Simulation summary

formula & space group & functional & result \\
\hline
ZrHg₂Te₂ & R3m, rhombohedral & r2SCAN+rVV10 & cell volume V (hexagonal axes) 875.4 Å³; number of formula units Z 6 \\
platinum(IV) oxide & I4/m, tetragonal & HSE06+D3 & cell volume V 310.3 Å³; number of atoms in the cell 24 \\